{"formula": "rhombohedral CdGaAsSe", "sg": "R3m", "xc": "PBEsol", "unit cell volume (hexagonal axes, Z = 3) [Å³]": 302.5}
{"formula": "orthorhombic SrAg₂ZrSe₄", "sg": "Cmm2", "xc": "AM05", "unit cell volume (Z = 2) [Å³]": 389.4}
{"formula": "LaY4Te6", "sg": "Cmcm", "xc": "r2SCAN+rVV10", "unit cell volume (44 atoms) [Å³]": 1368, "volume per atom [Å³]": 31.10}
{"formula": "orthorhombic La₂FeS₄", "sg": "Pnma", "xc": "r2SCAN+rVV10", "unit cell volume [Å³]": 674.0, "number of formula units Z": 4}
{"formula": "Pt2Mo-type VNi2", "sg": "Immm", "xc": "MEAM (force field)", "remark": "doubtful: it relaxed to a cell whose proportions differ from the given one's by over 8%", "unit cell volume [Å³]": 72.85, "number of atoms in the cell": 6, "volume per atom [Å³]": 12.14}
{"formula": "monoclinic W₃Mo₅N₈", "sg": "Cm", "xc": "r2SCAN+rVV10", "unit cell volume (32 atoms) [Å³]": 323.5, "volume per atom [Å³]": 10.11}
{"formula": "orthorhombic MgZnSi₂O₆", "sg": "I222", "xc": "r²SCAN", "unit cell volume [Å³]": 558.2, "number of atoms in the cell": 40, "volume per atom [Å³]": 13.95}
{"formula": "CsCl-type ZrIr", "xc": "rev-vdW-DF2", "unit cell volume [Å³]": 35.56, "number of atoms in the cell": 2, "volume per atom [Å³]": 17.78}
{"formula": "orthorhombic Mg₄La₂PtCu", "sg": "Amm2", "xc": "r²SCAN", "unit cell volume [Å³]": 373.7, "number of formula units Z": 2}
{"formula": "orthorhombic alumina", "sg": "Pnma", "xc": "HSE06", "unit cell volume [Å³]": 224.2, "number of formula units Z": 4}
{"formula": "rhombohedral Cu₄Ga₃", "sg": "R3m", "xc": "r²SCAN", "unit cell volume (hexagonal axes, 21 atoms) [Å³]": 288.5}
{"formula": "orthorhombic Cd₂SSe", "sg": "Pmn2₁", "xc": "SevenNet-0 (machine-learned potential)", "unit cell volume (8 atoms) [Å³]": 224.3}
{"formula": "alpha-sodium azide", "xc": "PBEsol", "unit cell volume [Å³]": 115.9, "number of atoms in the cell": 8, "volume per atom [Å³]": 14.49}
{"formula": "tetragonal Pt₇SnSb₂", "sg": "I4/mmm", "xc": "r²SCAN", "unit cell volume (Z = 2) [Å³]": 362.2}
{"formula": "B2PSb", "sg": "R3m", "xc": "r²SCAN", "unit cell volume (hexagonal axes, Z = 3) [Å³]": 178.0}
{"formula": "Sn2Ge9Pb", "sg": "P3m1", "xc": "r²SCAN", "unit cell volume [Å³]": 315.8, "number of formula units Z": 1}
{"formula": "orthorhombic TlHf₂Se₆", "sg": "Immm", "xc": "r2SCAN+rVV10", "unit cell volume [Å³]": 441.5, "number of atoms in the cell": 18, "volume per atom [Å³]": 24.53}
{"formula": "orthorhombic K₂Ni₃Se₄", "sg": "Fmmm", "xc": "r²SCAN", "unit cell volume (Z = 4) [Å³]": 842.0, "volume per atom [Å³]": 23.39}
{"formula": "orthorhombic Hf₂BAs", "sg": "Cmcm", "xc": "HSE06", "unit cell volume (Z = 4) [Å³]": 259.6}
{"formula": "monoclinic SrPbCdO₂ICl", "sg": "Cm", "xc": "PBEsol", "unit cell volume (Z = 2) [Å³]": 330.6}
{"formula": "monoclinic ZnCdAs₄", "sg": "P2/m", "xc": "HSE06", "unit cell volume [Å³]": 124.7, "number of atoms in the cell": 6}
{"formula": "TiInB", "sg": "P-6m2", "xc": "r²SCAN", "unit cell volume [Å³]": 180.6, "number of atoms in the cell": 12}
{"formula": "cubic MnPd₇", "sg": "Fm3̄m", "xc": "r²SCAN", "unit cell volume (32 atoms) [Å³]": 477.8}
{"formula": "monoclinic Co₈PdPtNi₄", "sg": "Pm", "xc": "PET-OMat-S (machine-learned potential)", "unit cell volume [Å³]": 163.6, "number of atoms in the cell": 14}
{"formula": "Sn3Ge4C", "sg": "P-43m", "xc": "PET-MAD-S 1.6 (machine-learned potential)", "unit cell volume [Å³]": 189.0, "number of atoms in the cell": 8}
{"formula": "monoclinic BaLaScO₄", "sg": "P2₁", "xc": "r²SCAN", "unit cell volume (Z = 2) [Å³]": 220.2, "volume per atom [Å³]": 15.73}
{"formula": "monoclinic Cd₂Hg₆S₇Se", "sg": "Cm", "xc": "Stillinger-Weber (force field)", "unit cell volume [Å³]": 813.1, "number of atoms in the cell": 32}
{"formula": "rhombohedral In₄GaP₃Sb₂", "sg": "R3m", "xc": "HSE06", "unit cell volume (hexagonal axes) [Å³]": 845.7, "number of atoms in the cell": 30, "volume per atom [Å³]": 28.19}
{"formula": "orthorhombic K₅(CN₂)₂(NH₂)", "sg": "Pccn", "xc": "r2SCAN+rVV10", "unit cell volume [Å³]": 910.0, "number of formula units Z": 4}
{"formula": "tetragonal SnSiO₄", "sg": "I4₁md", "xc": "MACE-MPA-0+D3(BJ) (machine-learned potential)", "unit cell volume (24 atoms) [Å³]": 243.2, "volume per atom [Å³]": 10.13}
{"formula": "orthorhombic Ca₂Y₂AgAuTe₆", "sg": "Amm2", "xc": "PBEsol", "unit cell volume [Å³]": 673.9, "number of formula units Z": 2}
{"formula": "orthorhombic HfZn₅", "sg": "Cmmm", "xc": "MACE-MPA-0 (machine-learned potential)", "unit cell volume [Å³]": 190.4, "number of atoms in the cell": 12}